{"compound": "TiNiCa2O6", "space_group": "R-3, No. 148", "method": "r²SCAN+U", "average phonon frequency of the Ca atoms [1/cm]": 198, "average phonon frequency of the Ni atoms [1/cm]": 363, "average phonon frequency of the Ti atoms [1/cm]": 297, "average phonon frequency of the O atoms [1/cm]": 419}
{"compound": "MgNaBO3", "space_group": "C2/c, No. 15", "method": "r²SCAN", "average phonon frequency of the Na atoms [1/cm]": 182, "average phonon frequency of the Mg atoms [1/cm]": 332, "average phonon frequency of the B atoms [1/cm]": 918, "average phonon frequency of the O atoms [1/cm]": 478}
{"compound": "PrZn2Al2", "space_group": "I4/mmm", "method": "r²SCAN", "average phonon frequency of the Pr atoms [1/cm]": 109, "average phonon frequency of the Zn atoms [1/cm]": 151, "average phonon frequency of the Al atoms [1/cm]": 240}
{"compound": "Sr3Fe3SbSi2O14", "space_group": "P321", "method": "r²SCAN+U", "average phonon frequency of the Sr atoms [1/cm]": 126, "average phonon frequency of the Fe atoms [1/cm]": 271, "average phonon frequency of the Sb atoms [1/cm]": 235, "average phonon frequency of the Si atoms [1/cm]": 578, "average phonon frequency of the O atoms [1/cm]": 454}
{"compound": "NiZr2S4", "space_group": "Cm", "method": "r²SCAN", "average phonon frequency [1/cm]": 226, "Debye temp. (from avg. phonon frequency) [K]": 434, "width of the widest forbidden frequency range between phonon bands [1/cm]": 7, "zero-point energy [meV atom⁻¹]": 42.1, "specific heat at constant volume at 298 K [J/(g K)]": 0.423}
{"compound": "CoBaN3", "space_group": "C2/m, No. 12", "method": "r²SCAN", "average phonon frequency of the Ba atoms [1/cm]": 91, "average phonon frequency of the Co atoms [1/cm]": 266, "average phonon frequency of the N atoms [1/cm]": 544}
{"compound": "Li(O2)4", "space_group": "R-3m", "method": "r²SCAN", "average phonon frequency of the Li atoms [1/cm]": 278, "average phonon frequency of the O atoms [1/cm]": 368}
{"compound": "weberite Ca2Sb2O7", "method": "r²SCAN", "average phonon frequency of the Ca atoms [1/cm]": 193, "average phonon frequency of the Sb atoms [1/cm]": 249, "average phonon frequency of the O atoms [1/cm]": 449}
{"compound": "V2CoS4", "space_group": "C2/m, No. 12", "method": "r²SCAN", "average phonon frequency [1/cm]": 239, "Debye temp. (from avg. phonon frequency) [K]": 458, "width of the widest forbidden frequency range between phonon bands [1/cm]": 0, "zero-point energy [meV atom⁻¹]": 44.4, "specific heat at constant volume at 298 K [J/(g K)]": 0.536}
{"compound": "Ga2CoSe4", "space_group": "I-4, No. 82", "method": "r²SCAN", "average phonon frequency of the Co atoms [1/cm]": 179, "average phonon frequency of the Ga atoms [1/cm]": 175, "average phonon frequency of the Se atoms [1/cm]": 153}
{"compound": "Co3TeO8", "space_group": "R-3m, No. 166", "method": "r²SCAN+U+rVV10", "average phonon frequency of the Co atoms [1/cm]": 344, "average phonon frequency of the Te atoms [1/cm]": 240, "average phonon frequency of the O atoms [1/cm]": 504}
{"compound": "PbBrCl", "space_group": "Pnma, No. 62", "method": "r²SCAN+rVV10", "average phonon frequency of the Pb atoms [1/cm]": 53, "average phonon frequency of the Br atoms [1/cm]": 90, "average phonon frequency of the Cl atoms [1/cm]": 158}
{"compound": "IrScO4", "space_group": "P2_1/c, No. 14", "method": "r²SCAN", "average phonon frequency of the Sc atoms [1/cm]": 255, "average phonon frequency of the Ir atoms [1/cm]": 198, "average phonon frequency of the O atoms [1/cm]": 457}
{"compound": "Ca6MnO8", "space_group": "Fm-3m", "method": "r²SCAN+U", "average phonon frequency of the Ca atoms [1/cm]": 242, "average phonon frequency of the Mn atoms [1/cm]": 310, "average phonon frequency of the O atoms [1/cm]": 389}
{"compound": "Al2Er3", "space_group": "P4_2/mnm, No. 136", "method": "r²SCAN", "average phonon frequency of the Er atoms [1/cm]": 84, "average phonon frequency of the Al atoms [1/cm]": 226}
{"compound": "BaMg2Si2O7", "space_group": "C2/c", "method": "r²SCAN", "average phonon frequency of the Ba atoms [1/cm]": 91, "average phonon frequency of the Mg atoms [1/cm]": 342, "average phonon frequency of the Si atoms [1/cm]": 592, "average phonon frequency of the O atoms [1/cm]": 487}